Formula, Symmetry, Case, Functional, Result
trigonal Ni2Be4N3, "P-3m1, no. 164", -, DFT (PBE), net spin moment 0.22 Bohr magnetons per atom
FeS, P4/nmm, "sheet, 1 layer", DFT-LDA, cleavage energy 0.27 J/m²